r2SCAN gives perovskite NdRhO3 [Pnma] a gravimetric heat capacity at constant volume (298 K) of 0.333 J/(g K).

r2SCAN+rVV10 predicts that Ba$_4$O$_3$ [P$\bar{4}$3m] has a gravimetric heat capacity at constant volume (298 K) of 0.273 J/(g K).

r2SCAN+U predicts that Ba$_5$Y$_8$Mn$_4$O$_{21}$ [I4/m] has a gravimetric heat capacity at constant volume (298 K) of 0.410 J/(g K).

r2SCAN+U gives CaMo$_2$O$_4$ [Fd$\bar{3}$m] a gravimetric heat capacity at constant volume (298 K) of 0.462 J/(g K).

r2SCAN+rVV10 gives arsenic triiodide (AsI$_3$) [R$\bar{3}$] a gravimetric heat capacity at constant volume (298 K) of 0.215 J/(g K).

r2SCAN gives AgSc(SO$_4$)$_2$ [C2/m] a gravimetric heat capacity at constant volume (298 K) of 0.574 J/(g K).

r2SCAN+rVV10 predicts that BaGaAlS$_4$ [P4/nbm] has a gravimetric heat capacity at constant volume (298 K) of 0.426 J/(g K).

r2SCAN gives CuAl$_2$Cr$_3$Se$_8$ [R3m] a gravimetric heat capacity at constant volume (298 K) of 0.356 J/(g K).

r2SCAN predicts that α-silicon nitride has a gravimetric heat capacity at constant volume (298 K) of 0.648 J/(g K).

r2SCAN+rVV10 predicts that MgSiS3 [P21/m] has a gravimetric heat capacity at constant volume (298 K) of 0.710 J/(g K).

r2SCAN gives wurtzite-derived Zn$_2$PN$_3$ a gravimetric heat capacity at constant volume (298 K) of 0.487 J/(g K).

r2SCAN+U+rVV10 predicts that C$_4$H$_6$NiO$_6$ [P2$_1$/c] has a gravimetric heat capacity at constant volume (298 K) of 0.884 J/(g K).

r2SCAN gives Cs2CO3 [P21/c] a gravimetric heat capacity at constant volume (298 K) of 0.336 J/(g K).

r2SCAN+rVV10 gives digallium pentatelluride (Ga$_2$Te$_5$) [Cmc2$_1$] a gravimetric heat capacity at constant volume (298 K) of 0.217 J/(g K).

r2SCAN predicts that ZnSeO$_4$·H$_2$O [C2/c] has a gravimetric heat capacity at constant volume (298 K) of 0.619 J/(g K).

r2SCAN+U+rVV10 gives Fr$_3$V$_2$Br$_9$ [P6$_3$/mmc] a gravimetric heat capacity at constant volume (298 K) of 0.227 J/(g K).

r2SCAN gives CrO(SeO$_4$) [P$\bar{1}$] a gravimetric heat capacity at constant volume (298 K) of 0.589 J/(g K).

r2SCAN gives MgZnO$_2$ [Pmc2$_1$] a gravimetric heat capacity at constant volume (298 K) of 0.624 J/(g K).

r2SCAN predicts that Sr2P2S6 [P21/c] has a gravimetric heat capacity at constant volume (298 K) of 0.500 J/(g K).

r2SCAN predicts that Ga$_2$Al$_4$O$_9$ [P$\bar{3}$c1] has a gravimetric heat capacity at constant volume (298 K) of 0.637 J/(g K).

r2SCAN predicts that ilmenite sodium antimonate [R$\bar{3}$] has a gravimetric heat capacity at constant volume (298 K) of 0.489 J/(g K).

r2SCAN+rVV10 predicts that Ca$_2$CuO$_2$Br$_2$ [I4/mmm] has a gravimetric heat capacity at constant volume (298 K) of 0.461 J/(g K).